At the PET-MAD-S 1.6 (machine-learned potential) level, N5Sc4Zr (Immm, No. 71) shows a cell volume V (20 atoms) of 228.9 Å³ and a volume per atom of 11.45 Å³.